Calculated properties

crystal  space group  theory  remark  result
Sr2Hf7O16  R-3  r²SCAN+rVV10  -  volume of the unit cell (hexagonal axes) 931.5 Å³; number of formula units Z 3
Sn3Zn3Se5Te  P4mm  r2SCAN  -  volume of the unit cell 292.4 Å³; number of atoms in the cell 12
Zr4N  Cmce  r2SCAN  -  volume of the unit cell (Z = 4) 390.6 Å³
RbNaH2  Amm2  PBEsol  -  volume of the unit cell 479.9 Å³; number of atoms in the cell 24
BaCaTi2O6  Fm-3m  rigid-ion Morse (force field)  -  volume of the unit cell (40 atoms) 486.3 Å³
CaMgPd2Cu4Au2Bi2  Cm  r2SCAN  -  volume of the unit cell (24 atoms) 424.6 Å³
NaMg2AlS4  I-42m  r2SCAN  -  volume of the unit cell (16 atoms) 363.0 Å³; volume per atom 22.69 Å³
Ta2MoGa  P4/mmm  HSE06  -  volume of the unit cell 66.12 Å³; number of atoms in the cell 4
Li5B6C6  P-31m  PBE  -  volume of the unit cell 138.2 Å³; number of formula units Z 1; volume per atom 8.130 Å³
Ca2PbO4  Fmmm  PBEsol  doubtful: it relaxed to a cell whose proportions differ from the given one's by over 8%  volume of the unit cell 420.0 Å³; number of formula units Z 4; volume per atom 15.00 Å³
2H-SiGe  -  GFN1-xTB (tight binding)  -  volume of the unit cell 92.63 Å³; number of atoms in the cell 4
Zn5S3Se2  R3m  Stillinger-Weber (force field)  -  volume of the unit cell (hexagonal axes) 632.7 Å³; number of formula units Z 3; volume per atom 21.09 Å³
GaAl2C  R-3m  r2SCAN  -  volume of the unit cell (hexagonal axes, Z = 3) 175.8 Å³; volume per atom 14.65 Å³
Ni2Al3In3  P2/m  PBE  -  volume of the unit cell (8 atoms) 146.0 Å³; volume per atom 18.25 Å³
SrCaAuAs  F-43m  BEEF-vdW  -  volume of the unit cell (16 atoms) 428.6 Å³
Nb4FeP  P4/mcc  r2SCAN  -  volume of the unit cell (12 atoms) 189.8 Å³
Al2SbAs  P-4m2  r2SCAN  -  volume of the unit cell 104.3 Å³; number of formula units Z 1
C32H26N2O4  P-1  r²SCAN+rVV10  -  volume of the unit cell (64 atoms) 546.6 Å³; volume per atom 8.540 Å³
MnGe3Se3Te  P4/mmm  MACE-MPA-0 (machine-learned potential)  not the ground state  volume of the unit cell (8 atoms) 184.3 Å³; volume per atom 23.04 Å³
Gd2RuO5  P2_1/c  r2SCAN  -  volume of the unit cell 384.6 Å³; number of atoms in the cell 32
LiFeS2  C2/m  PBEsol  -  volume of the unit cell 110.0 Å³; number of atoms in the cell 8
PtNiS2  R3m  LDA  -  volume of the unit cell (hexagonal axes) 183.0 Å³; number of formula units Z 3
Zr2Rh3Si  R-3m  r2SCAN  -  volume of the unit cell (hexagonal axes, 18 atoms) 285.8 Å³
rock-salt MgS  -  r2SCAN  -  volume of the unit cell 140.0 Å³; number of atoms in the cell 8